an independent-particle absorption spectrum (r²SCAN, shifted to HSE06's gap) gives Y5Si3N9 [#64] a computed height of the onset of absorption above the band gap of 0.46 eV, a birefringence at 589 nm of 0.079 and a refractive index at 589 nm of 2.52.
an independent-particle absorption spectrum (r²SCAN, shifted to HSE06's gap) gives PtGaIrSiS2 [P21] (gap: HSE06, wavelength: 230, thickness: 500) a computed height of the onset of absorption above the band gap of 0.08 eV, a refractive index at 230 nm of 2.80 and a birefringence at 230 nm of 0.775.